DFT results

r²SCAN gives CaScTaIr2 (space group I-4m2, #119) a field gradient Vzz (Ca) of 1.15 ×10²¹ V/m², a field gradient's asymmetry (Ca) of 0.00, a quadrupole coupling size (Ca) of 1.14 MHz, a highest NQR line (Ca) of 0.244 MHz, a field gradient Vzz (Sc) of 3.89 ×10²¹ V/m² and a field gradient's asymmetry (Sc) of 0.00.